| compound | symmetry | method | unit cell volume [Å³] | number of formula units Z | volume per atom [Å³] |
|---|---|---|---|---|---|
| Ba2SrCaS4 | P2/m | SCAN+rVV10 | 229.9 | 1 | 28.74 |